Computed values

PET-OMat-S (machine-learned potential) gives In4AsSb3 (P3m1) a unit cell volume of 278.7 Å³ and a number of atoms in the cell of 8.
r²SCAN predicts that cubic Nb3Ru (Pm-3n, #223) has a cell volume of 135.9 Å³ and a number of atoms in the cell of 8.
r²SCAN predicts that monoclinic Au8Sn2Si (C2/m, #12) has a cell volume V (22 atoms) of 426.6 Å³ and a volume per atom of 19.39 Å³.
r2SCAN+U+rVV10 predicts that KSrFeCl5 (C2/c) has a volume of the conventional unit cell (Z = 4) of 979.8 Å³.
r²SCAN gives monoclinic ZnScAlO4 (P2/m, #10) a conventional cell volume of 151.3 Å³, a number of atoms in the cell of 14 and a volume per atom of 10.81 Å³.
r²SCAN gives Pt7Ga (Fm-3m) a volume of the unit cell of 484.3 Å³, a number of formula units Z of 4 and a volume per atom of 15.13 Å³.
OFR2 predicts that rhombohedral Hf3BN (R3m, #160) has a unit cell volume (hexagonal axes) of 222.4 Å³ and a number of formula units Z of 3.
SevenNet-l3i5 (machine-learned potential) gives hexagonal MnTe (P6_3/mmc, #194) (remark: not the ground state) a cell volume V of 91.30 Å³, a number of formula units Z of 2 and a volume per atom of 22.83 Å³.